Computed values

Sr2WO5(100) surface in C2/c, Sr-terminated, with 2 O beneath, from the bulk band edges; DFT-HSE06; surface ionization energy 4.39 eV
Zr5AuZn4 in P4/mmm; DFT-r2SCAN; shear modulus 42.0 GPa; Young's modulus 113 GPa; Poisson ratio 0.34; density 8.14 g/cm³; hydrostatic bulk modulus 119 GPa; universal anisotropy index 1.7
NiCo2Ga3 in P4/mmm; MS1; energy of formation -0.35 eV/atom
Fr2TiTe3O12 in R-3m; DFT-r2SCAN; mean Bader basin volume (Fr) 35.9 Å³; mean Bader basin volume (Ti) 6.8 Å³; mean Bader basin volume (Te) 8.4 Å³; mean Bader basin volume (O) 13.6 Å³
ordered Pd2In0.5Ga0.5Al2 in C2/m; DFT-r2SCAN; volume 16.7 Å³/atom
BeSiO3 in Ibam; DFT-r2SCAN; calculated least direct gap 6.54 eV
Ba2LaSnS5 in Cmc21; HSE06 + SOC; undoped Seebeck coefficient (c, 300 K) 15 μV/K; undoped Seebeck coefficient (c, 600 K) 27 μV/K; undoped Seebeck coefficient (c, 900 K) 28 μV/K
Ca2Mg3Pt2Ga in Cm; DFT-r2SCAN; unscreened plasma energy of free electrons 4.10 eV; least unscreened plasma energy over polarisations 2.68 eV; lowest plasmon 10.09 eV; plasmonic quality −ε1/ε2 at 633 nm 0.86; sunlight absorbed by an opaque piece 33 %; daylight through a 10 nm film 39 %
Zr4NiCuP2 in Pm; DFT-r2SCAN; resistivity times mean free path along worst axis 37.1 ×10⁻¹⁶ Ω m²; spin polarisation of current 18 %
LuSc3N4 in P4/mmm; r²SCAN-L; volume 11.9 Å³/atom
ordered Mg0.75Zn0.25O in Cmmm, (001) biaxial strain, ε = -2%; DFT-PBEsol; lowest optical phonon at the zone centre (negative if imaginary) 163.5 cm⁻¹; mean lattice thermal conductivity at 300 K 23.00 W/(m K); mean lattice thermal conductivity at 300 K with a single isotope of each element 24.07 W/(m K)
AcWN3(102) surface in P4mm; DFT-r2SCAN; surface energy 1.49 J/m2
ordered Hf0.75Ti0.25Ru in Pmmm; DFT-r2SCAN; mean Bader basin volume (Hf) 12.6 Å³; mean Bader basin volume (Ti) 9.7 Å³; mean Bader basin volume (Ru) 20.7 Å³
MoFeIr2 in I4/mmm; DFT-r2SCAN; states at the Fermi level per eV per atom of its element (Mo 4d) 0.56; states at the Fermi level per eV per atom of its element (Fe 3d) 0.62; states at the Fermi level per eV per atom of its element (Ir 5d) 0.48
rock-salt InSe in Fm-3m, +2% uniaxial strain along [001]; r²SCAN-L; volume 25.7 Å³/atom
C8H14O5 in P21; r²SCAN+rVV10 shifted to the HSE06 gap; refractive index at long wavelengths 1.58; electronic permittivity 2.50; refractive index at 589 nm 1.59; birefringence at long wavelengths 0.010; birefringence at 589 nm 0.011; Abbe number 78
Fe4CoNi3 in P4mm; MEAM (force field); volume 11.4 Å³/atom
CoPdZn2 in P4/mmm; DFT-r2SCAN; width of hyperbolic range 0.00 eV; mean interband ε2 from 800 to 2500 nm 25
Mg3Pt6Co2Ni in C2/m; DFT-PBEsol; volume 13.9 Å³/atom
ordered Cd0.75Hg0.25S0.5Se0.5 in R3m, sheared by +2.25% between the [0001] and [11-20] axes; DFT-r2SCAN; lowest optical phonon at the zone centre (negative if imaginary) 19.92 cm⁻¹
Hf4C3 in R-3m; DFT-r2SCAN; rms displacement along one axis at 298 K (Hf) 0.052 Å; rms displacement along one axis at 298 K (C) 0.062 Å
LiFeC2O6 in R-3; DFT-r2SCAN (remark: not the ground state); energy of formation -1.69 eV/atom
Nb3WTe7Se in R3m; r²SCAN+rVV10; electrons per atom (filled shells, Te 5p) 4.2; band centre from the Fermi level (filled shells, Te 5p) -2.86 eV; electrons per atom (filled shells, Se 4p) 4.3; band centre from the Fermi level (filled shells, Se 4p) -3.86 eV
F-43m InAs(110) on F-43m GaSb(110); r²SCAN+rVV10 with HSE06 band edges; valence offset (film less substrate) -0.57 eV; vs lab value: the interface of GaSb with InAs: valence band offset = 0.5 eV (GaSb's edge is the higher)